Simulation summary

We ran r2SCAN+rVV10 on CuTeSe [Pnma, no. 62] and found that its cell volume per atom is 22 Å³ per atom.
We ran HSE06 on the (100) Pt$_{2}$Al surface [Pnma, no. 62] (10.8 Å thick) and found that its WF is 4.6 eV.